First-principles data

anglesite (PbSO4) (Pnma) was studied in r²SCAN, where its cell volume (Z = 4) equals 319.9 Å³. HfTiC2 (P4/mmm) was studied in PET-MAD-S 1.6 (machine-learned potential), where its cell volume (4 atoms) equals 45.72 Å³ and its volume per atom equals 11.43 Å³. orthorhombic TiV3C4 (Pmm2) was studied in DFT-LDA, where its cell volume (8 atoms) equals 90.33 Å³. WC-type vanadium(III) nitride was studied in PW91, where its cell volume (2 atoms) equals 17.20 Å³. Within GGA-PBEsol, Al5N2As2Sb (R3m) is found to have a cell volume (hexagonal axes, Z = 3) of 542.2 Å³ and a volume per atom of 18.07 Å³. trigonal CuNi2InSb (P3m1) was studied in r²SCAN, where its cell volume equals 78.90 Å³ and its number of formula units Z equals 1. Hf5MnSb2 (I4/mcm) was studied in GGA-PBEsol, where its cell volume equals 642.6 Å³, its number of formula units Z equals 4 and its volume per atom equals 20.08 Å³. rock-salt cadmium monoxide was studied in GGA-PBEsol, where its cell volume (8 atoms) equals 103.2 Å³ and its volume per atom equals 12.90 Å³.